Crystal	Space group	System	Functional	Remark	Result
Au2Al2SeS3	P1	-	DFT (PBEsol)	-	directional harmonic mean hole mass ⟨1/m$_{h}$*⟩⁻¹ 0.346 m_0; G$_{VRH}$ 32.95 GPa; Young's modulus E in the Hill approximation 86.86 GPa; frequency of the highest optical mode at Γ in the computed cell 435.7 cm-1; ΔE$_{mix}$ vs. P2/c AuAlS$_{2}$ and P2/c AuAlSe$_{2}$ 6.763 meV per atom; Poisson's ratio (Voigt–Reuss–Hill average) 0.318
monoclinic ZrSSe	P2/m	two-dimensional crystal, 4-layer slab	r2SCAN+rVV10	-	directional harmonic mean hole mass ⟨1/m$_{h}$*⟩⁻¹ 0.216 m_0
tetragonal ScHf$_{2}$NbO$_{8}$	I-4m2	-	DFT (PBEsol)	-	directional harmonic mean hole mass ⟨1/m$_{h}$*⟩⁻¹ 2.681 m_0
Sr2ZrTiO6	C2/m	-	DFT (PBEsol)	doubtful	directional harmonic mean hole mass ⟨1/m$_{h}$*⟩⁻¹ 2.086 m_0